DFT results

NbSnS2Se2 (space group #10) | LDA | cell volume (Z = 1): 132.7 Å³
ordered Ta0.25Nb0.75N (space group #187) | r2SCAN | cell volume V (8 atoms): 86.72 Å³
Cd4ZnSTe4 (space group #5) | PBEsol | unit cell volume: 617.5 Å³ | number of formula units Z: 2
Ti6SnBi2 (space group #189) | PET-OMat-S (machine-learned potential) | volume of the unit cell: 180.2 Å³ | number of atoms in the cell: 9